DFT results

r2SCAN+rVV10 run on Ba₂OS (space group #31) finished: constant-volume heat capacity at 50 K = 36.4 J/(mol K), constant-volume heat capacity at 100 K = 67.2 J/(mol K), constant-volume heat capacity at 200 K = 88.8 J/(mol K), constant-volume heat capacity at 298 K = 94.4 J/(mol K), constant-volume heat capacity at 600 K = 98.4 J/(mol K), constant-volume heat capacity at 1000 K = 99.2 J/(mol K)